With DFT-r2SCAN, we obtain for Sc3RuC3 (Cmcm) an EFG tensor eigenvalue Vzz for Ru of -11.5 ×10²¹ V/m², a ruthenium electric field gradient (EFG) asymmetry parameter of 0.13, a magnitude of e²qQ/h at the Ru site of 128 MHz and a highest nuclear quadrupole resonance frequency of ruthenium of 38.1 MHz.
With DFT-r2SCAN, we obtain for Y5RuRh2 (Pbam) an EFG tensor eigenvalue Vzz for Ru of -10.1 ×10²¹ V/m², a ruthenium electric field gradient (EFG) asymmetry parameter of 0.37, a magnitude of e²qQ/h at the Ru site of 113 MHz, a highest nuclear quadrupole resonance frequency of ruthenium of 33.0 MHz, an EFG tensor eigenvalue Vzz for Rh of -3.81 ×10²¹ V/m² and a rhodium electric field gradient (EFG) asymmetry parameter of 0.17.
With r²SCAN+rVV10, we obtain for 1T-vanadium disulfide (P-3m1) an EFG tensor eigenvalue Vzz for V of -5.28 ×10²¹ V/m², a vanadium electric field gradient (EFG) asymmetry parameter of 0.00, a magnitude of e²qQ/h at the V site of 6.64 MHz, a highest nuclear quadrupole resonance frequency of vanadium of 1.42 MHz, an EFG tensor eigenvalue Vzz for S of -3.80 ×10²¹ V/m² and a sulfur electric field gradient (EFG) asymmetry parameter of 0.00.
Calculations on Zr3Pt3Zn2Al (Amm2) with DFT-r2SCAN yield an EFG tensor eigenvalue Vzz for Zn of 1.69 ×10²¹ V/m², a zinc electric field gradient (EFG) asymmetry parameter of 0.22, a magnitude of e²qQ/h at the Zn site of 5.00 MHz, a highest nuclear quadrupole resonance frequency of zinc of 1.49 MHz, an EFG tensor eigenvalue Vzz for Al of 0.24 ×10²¹ V/m² and an aluminum electric field gradient (EFG) asymmetry parameter of 0.34.
With r²SCAN+rVV10, we obtain for RbK3Au2Sb2 (Pm) an EFG tensor eigenvalue Vzz for Rb of -2.31 ×10²¹ V/m², a rubidium electric field gradient (EFG) asymmetry parameter of 0.37, a magnitude of e²qQ/h at the Rb site of 7.47 MHz and a highest nuclear quadrupole resonance frequency of rubidium of 3.82 MHz.
With r²SCAN+U, we obtain for kieserite-type NiSeO4·H2O an EFG tensor eigenvalue Vzz for Ni of 3.24 ×10²¹ V/m², a nickel electric field gradient (EFG) asymmetry parameter of 0.19, a magnitude of e²qQ/h at the Ni site of 12.7 MHz, a highest nuclear quadrupole resonance frequency of nickel of 6.38 MHz, an EFG tensor eigenvalue Vzz for H of 2.98 ×10²¹ V/m² and a hydrogen electric field gradient (EFG) asymmetry parameter of 0.08.
Calculations on Fe2Rh9Pd (P4/mmm) with DFT-r2SCAN yield an EFG tensor eigenvalue Vzz for Fe of -0.64 ×10²¹ V/m², an iron electric field gradient (EFG) asymmetry parameter of 0.00, an EFG tensor eigenvalue Vzz for Pd of -1.80 ×10²¹ V/m², a palladium electric field gradient (EFG) asymmetry parameter of 0.00, a magnitude of e²qQ/h at the Pd site of 28.8 MHz and a highest nuclear quadrupole resonance frequency of palladium of 8.63 MHz.
Calculations on Sc3RuAl3Ge2 (P-62m) with DFT-r2SCAN yield an EFG tensor eigenvalue Vzz for Ge of -4.46 ×10²¹ V/m², a germanium electric field gradient (EFG) asymmetry parameter of 0.00, a magnitude of e²qQ/h at the Ge site of 21.1 MHz and a highest nuclear quadrupole resonance frequency of germanium of 3.52 MHz.